At the PET-OMAD-S (machine-learned potential) level, chalcopyrite CuGaSe2 shows a volume of the conventional unit cell of 343.7 Å³, a number of formula units Z of 4 and a volume per atom of 21.48 Å³.

According to PBEsol, CrBiMoSb3 in Pm has a volume of the conventional unit cell (Z = 1) of 138.5 Å³.

According to r2SCAN+rVV10, L10 FeCo has a volume of the conventional unit cell of 22.62 Å³ and a number of formula units Z of 1.

At the r2SCAN+rVV10 level, Ta5Rh2 in I4/mmm shows a volume of the conventional unit cell (14 atoms) of 234.3 Å³ and a volume per atom of 16.74 Å³.

According to LDA, Cs2PbSnI6 in No. 26 has a volume of the conventional unit cell of 815.1 Å³ and a number of atoms in the cell of 20.

According to PBEsol, PtNi3 in No. 166 has a volume of the conventional unit cell (hexagonal axes) of 142.7 Å³ and a number of formula units Z of 3.

At the PET-OMat-S (machine-learned potential) level, Cd4Hg4Se7Te in No. 25 shows a volume of the conventional unit cell of 498.1 Å³ and a number of formula units Z of 1.

According to r²SCAN, CaHfAs2 in No. 166 has a volume of the conventional unit cell (hexagonal axes, 12 atoms) of 273.0 Å³ and a volume per atom of 22.75 Å³.

At the rev-vdW-DF2 level, Sc2Ge2Te5 in No. 164 shows a volume of the conventional unit cell (9 atoms) of 256.7 Å³.

At the PET-MAD-S 1.6 (machine-learned potential) level, Ag5Al in No. 65 shows a volume of the conventional unit cell of 203.7 Å³, a number of formula units Z of 2 and a volume per atom of 16.97 Å³.

According to r²SCAN, Sn3Ge2 in Cm has a volume of the conventional unit cell of 603.2 Å³ and a number of atoms in the cell of 20.

According to r2SCAN+U+rVV10, CrWF7 in No. 4 has a volume of the conventional unit cell of 475.2 Å³ and a number of formula units Z of 4.